DFT results

According to r2SCAN+U, NiPdUO6 (P42nm) has a mean Bader basin volume (Ni) of 8.7 Å³, a mean Bader basin volume (Pd) of 11.1 Å³, a mean Bader basin volume (U) of 14.1 Å³ and a mean Bader basin volume (O) of 12.0 Å³.

According to DFT (r2SCAN), LaAlTeO6 (P-31c) has a mean Bader basin volume (La) of 19.1 Å³, a mean Bader basin volume (Al) of 3.2 Å³, a mean Bader basin volume (Te) of 8.4 Å³ and a mean Bader basin volume (O) of 14.3 Å³.

According to r2SCAN+rVV10, cubic SrLa<sub>2</sub>Se<sub>4</sub> (Fd-3m) has a mean Bader basin volume (Sr) of 23.4 Å³, a mean Bader basin volume (La) of 22.4 Å³ and a mean Bader basin volume (Se) of 44.7 Å³.

At the r2SCAN+rVV10 level, rhombohedral Y<sub>2</sub>SbTe (R3m) shows a mean Bader basin volume (Y) of 17.6 Å³, a mean Bader basin volume (Sb) of 41.3 Å³ and a mean Bader basin volume (Te) of 42.2 Å³.

According to r2SCAN+rVV10, cubic GaTi<sub>4</sub>Te<sub>8</sub> (F-43m) has a mean Bader basin volume (Ga) of 18.4 Å³, a mean Bader basin volume (Ti) of 11.5 Å³ and a mean Bader basin volume (Te) of 36.4 Å³.

At the DFT (r2SCAN) level, orthorhombic Sr<sub>2</sub>CoPdAs<sub>4</sub> (Amm2) shows a mean Bader basin volume (Sr) of 18.6 Å³, a mean Bader basin volume (Co) of 13.8 Å³, a mean Bader basin volume (Pd) of 20.0 Å³ and a mean Bader basin volume (As) of 24.6 Å³.

At the r2SCAN+U level, triclinic ZnCrP<sub>2</sub>O<sub>7</sub> (P-1) shows a mean Bader basin volume (Zn) of 10.4 Å³, a mean Bader basin volume (Cr) of 11.5 Å³, a mean Bader basin volume (P) of 2.8 Å³ and a mean Bader basin volume (O) of 14.4 Å³.

According to DFT (r2SCAN), orthorhombic Mn<sub>3</sub>Co (Immm) has a mean Bader basin volume (Mn) of 12.6 Å³ and a mean Bader basin volume (Co) of 14.0 Å³.